Computed values

| formula | system | method | remark | result |
|---|---|---|---|---|
| InAlP$_{2}$(001) with an Y overlayer | - | r2SCAN with HSE06 band edges | this method failed a lab check: a barrier's change between two contacts on one III–V crystal; this method failed a lab check: a barrier's change between two nitrides or other such compounds on Si or Ge | Schottky barrier to the conduction band 0.989 eV; Schottky barrier to the valence band 1.24 eV |
| monoclinic NbSb$_{2}$(001)/orthorhombic SrZnO$_{2}$(100) stack | - | r2SCAN+rVV10 with HSE06 band edges | this method failed a lab check: a barrier's change between two metals on one substrate | Schottky barrier to the conduction band 1.65 eV; Schottky barrier to the valence band 2.20 eV |
| a-Ca$_{2}$La$_{2}$O$_{5}$–GaN interface | - | r2SCAN with hybrid band edges | a learned potential made the glass; this method failed a lab check: barrier for electrons | conduction band offset (insulator minus the semiconductor) 1.587 eV |
| InAlAs$_{2}$(110) with a TiAl overlayer | - | r2SCAN with HSE06 band edges | this method failed a lab check: a barrier's change between two contacts on one III–V crystal; this method failed a lab check: a barrier's change between two nitrides or other such compounds on Si or Ge | Schottky barrier to the conduction band 0.540 eV; Schottky barrier to the valence band 0.820 eV |
| RuAl(110) on Hf-ended SrHfO3(101) (orthorhombic perovskite structure) | - | r2SCAN+rVV10 with HSE06 band edges | - | Schottky barrier to the conduction band 2.67 eV |
| monolayer MoSSe (Se side down)/PdTe$_{2}$ interface | - | r2SCAN+rVV10 with HSE06 band edges | this method failed a lab check: a barrier's change between two contacts, against spectra | Schottky barrier to the conduction band 1.077 eV; Schottky barrier to the valence band 0.87 eV |
| Pt(111) on top of CeO$_{2}$(111) (fluorite type) | - | r2SCAN+rVV10 with HSE06 band edges | - | Schottky barrier to the conduction band 0.950 eV |
| cubic Cu(111)/cubic BaZrO$_{3}$(100) stack | - | r2SCAN+rVV10 with HSE06 band edges | this method failed a lab check: a barrier's change between two metals on one substrate | Schottky barrier to the conduction band 1.46 eV; Schottky barrier to the valence band 3.21 eV |
| Cmcm Fe3Al2Si4(001) on I4/mmm Ca4Sb2O(001) | - | r2SCAN+rVV10 with HSE06 band edges | this method failed a lab check: a barrier's change between two metals on one substrate | Schottky barrier to the conduction band 0.251 eV; Schottky barrier to the valence band 1.11 eV |
| P63/mmc La(0001) on F-43m BAs(111)A, fit 3 | - | r2SCAN+rVV10 with HSE06 band edges | this method failed a lab check: a barrier's change between two metals on one substrate | Schottky barrier to the conduction band 0.977 eV; Schottky barrier to the valence band 0.778 eV |
| GaAs(110) with a Ti$_{5}$Si$_{3}$ overlayer | - | r2SCAN with HSE06 band edges | this method failed a lab check: a barrier's change between two contacts on one III–V crystal; this method failed a lab check: a barrier's change between two nitrides or other such compounds on Si or Ge | Schottky barrier to the conduction band 0.38 eV; Schottky barrier to the valence band 0.84 eV |
| 3C-SiC(110) with an Au$_{3}$In overlayer | - | r2SCAN with HSE06 band edges | this method failed its lab check | Schottky barrier to the conduction band 0.68 eV; Schottky barrier to the valence band 1.54 eV |
| Fm-3m Pt(110) on R-3m CuAlO2(01-12) | - | r2SCAN+rVV10 with HSE06 band edges | this method failed a lab check: a barrier's change between two metals on one substrate | Schottky barrier to the conduction band 1.91 eV; Schottky barrier to the valence band 1.59 eV |
| CdTe(001) with a Ti$_{3}$Sb overlayer | - | r2SCAN with HSE06 band edges | this method failed its lab check | Schottky barrier to the conduction band 0.30 eV; Schottky barrier to the valence band 0.95 eV |
| hexagonal NbSe$_{2}$(0001)/monoclinic Ba$_{2}$TiO$_{4}$(010) stack | - | r2SCAN+rVV10 with HSE06 band edges | this method failed a lab check: a barrier's change between two metals on one substrate | Schottky barrier to the conduction band 5.05 eV; Schottky barrier to the valence band 0.712 eV |
| interfacial tin impurity on silicon lattice sites, CoSi$_{2}$(001) on Si(001), sevenfold interface | 2D concentration of 1.69×10¹⁴ atoms per cm² | HSE06 hybrid DFT | a lone dopant may differ; an idealized interface; the same calculation in r2SCAN failed its lab check | Φ$_{Bn}$ 0.68 eV; hole Schottky barrier height 0.47 eV |
| Ru on SiGe(001) | - | r2SCAN with HSE06 band edges | - | Schottky barrier to the conduction band 0.66 eV; Schottky barrier to the valence band 0.37 eV |
| cubic Pt(100)/tetragonal LaCuOSe(102) stack | - | r2SCAN+rVV10 with HSE06 band edges | this method failed a lab check: a barrier's change between two metals on one substrate | Schottky barrier to the conduction band 1.92 eV; Schottky barrier to the valence band 0.700 eV |
| Fm-3m TaC(100) on P63/m Si3N4(10-10) | - | r2SCAN+rVV10 with HSE06 band edges | this method failed a lab check: a barrier's change between two metals on one substrate | Schottky barrier to the conduction band 3.85 eV; Schottky barrier to the valence band 1.94 eV |
| AlP(001) with a VPt$_{3}$ overlayer | - | r2SCAN with HSE06 band edges | this method failed its lab check | Schottky barrier to the conduction band 0.84 eV; Schottky barrier to the valence band 1.41 eV |
| P4/mcc TaTe4(110) on Ia-3 La2O3(110) | - | r2SCAN+rVV10 with HSE06 band edges | this method failed a lab check: a barrier's change between two metals on one substrate | Schottky barrier to the conduction band 3.34 eV; Schottky barrier to the valence band 1.57 eV |
| Fd-3m LaMg2(100) on P4/nmm LaOBr(001) | - | r2SCAN+rVV10 with HSE06 band edges | this method failed a lab check: a barrier's change between two metals on one substrate | Schottky barrier to the conduction band 0.47 eV; Schottky barrier to the valence band 4.55 eV |
| tetragonal Gd$_{2}$BiO$_{2}$(001)/monoclinic ZrMo$_{2}$O$_{8}$(001) stack | - | r2SCAN+rVV10 with HSE06 band edges | this method failed a lab check: a barrier's change between two metals on one substrate; 4f levels left out | Schottky barrier to the conduction band 0.47 eV; Schottky barrier to the valence band 3.86 eV |
| tetragonal MoB(001)/orthorhombic SiS$_{2}$(010) stack | - | r2SCAN+rVV10 with HSE06 band edges | this method failed a lab check: a barrier's change between two metals on one substrate | Schottky barrier to the conduction band 1.57 eV; Schottky barrier to the valence band 2.31 eV |